With r²SCAN, we obtain for NaLi3Rh2O6 in C2/m (remark: the magnetic order is undecided) a magnetic moment per formula unit of 2.00 μB.
Calculations on Cd3Cr9S16 in P-4m2, tetragonal with r²SCAN yield a magnetic moment per formula unit of 28.0 μB.
With MGGAC, we obtain for AgCo2Ni3 in P4/mmm, tetragonal (remark: another spin order may be lower) a magnetic moment per formula unit of 5.81 μB.
Calculations on ScReSi in P-62m with r²SCAN yield a magnetic moment per formula unit of 0.00 μB.
Calculations on C4Ga4Zr in P-3m1, trigonal with r²SCAN yield a magnetic moment per formula unit of 0.00 μB.
Calculations on PRbZn in P4/nmm, tetragonal with r2SCAN+rVV10 yield a magnetic moment per formula unit of 0.00 μB.
Calculations on Li2MnVO4 in Pc with r2SCAN+U yield a magnetic moment per formula unit of 0.00 μB.
With GGA-PBE, we obtain for Ni4Rh in Immm, orthorhombic (remark: another spin order may be lower) a magnetic moment per formula unit of 3.31 μB.
With r2SCAN+D3, we obtain for spinel cadmium selenochromite in Fd-3m, cubic (remark: D3 may have made this false) a magnetic moment per formula unit of 6.00 μB.
Calculations on nickel(II) selenate in Cmcm, orthorhombic with r2SCAN+U yield a magnetic moment per formula unit of 0.00 μB.
Calculations on Bi2BrO4Y in P4/mmm, tetragonal with r2SCAN+rVV10 yield a magnetic moment per formula unit of 0.00 μB.
With r²SCAN, we obtain for Ca3Y4Te5Br8 in C2/m a magnetic moment per formula unit of 0.00 μB.
With r2SCAN+rVV10, we obtain for zinc-blende lithium iodide a magnetic moment per formula unit of 0.00 μB.
Calculations on MnCo2Zn in R-3m with SOGGA11 (remark: not the ground state; doubtful) yield a magnetic moment per formula unit of 0.00 μB.
Calculations on ClFeO4Sr3 in P4/nmm, tetragonal with r²SCAN yield a magnetic moment per formula unit of 0.00 μB.
Calculations on FSe4Tc3 in P-1, triclinic with r2SCAN+rVV10 yield a magnetic moment per formula unit of 0.00 μB.